Tm(SeO₃)Cl(001) surface in Pnma, top layer Cl, then O
functional: r²SCAN
remark: 4f levels left out
calculated gap at face: 4.13 eV